Calculated properties

Calculations on RbSrRhF6 (P312) with HISS yield a unit cell volume (9 atoms) of 155.3 Å³.